Computed values

Y2TiAlN (space group P4/mmm) | r²SCAN | energy above hull: 69 meV/atom | cohesive energy: 5.26 eV/atom | states at Fermi level: 0.36 per eV per atom | unenhanced Sommerfeld coefficient: 4.30 mJ/(mol K²) | density: 4.57 g/cm³
B1 BaO | PET-OMAD-S (machine-learned potential) | mean linear thermal expansion coefficient at 300 K: 17.89 10⁻⁶/K | mean Grüneisen parameter at 300 K: 2.071 | heat capacity at constant pressure at 300 K: 48.74 J/(mol K) | entropy at 298.15 K: 75.12 J/(mol K) [experimental value: linear thermal expansion coefficient 17.8 10⁻⁶/K (cubic), Grüneisen parameter 1.631 (rock salt, 298 K), heat capacity 11.34 cal/(mol K) (298 K), standard entropy 72.1 J/(mol K) (cubic, 298 K)]
Sr2SiSe4 (space group No. 40) | r2SCAN+rVV10 | isochoric heat capacity (50 K): 69.3 J/(mol K) | isochoric heat capacity (100 K): 119.0 J/(mol K) | isochoric heat capacity (200 K): 151.9 J/(mol K) | isochoric heat capacity (298 K): 163.1 J/(mol K) | isochoric heat capacity (600 K): 171.5 J/(mol K) | isochoric heat capacity (1000 K): 173.6 J/(mol K)
Fe3TiSi2 (space group P-3m1) | PET-OMAD-S (machine-learned potential) (remark: doubtful: differences from other cells or methods may come from unequal k-meshes, smearings or other settings) | entropy at 298.15 K: 118.62 J/(mol K)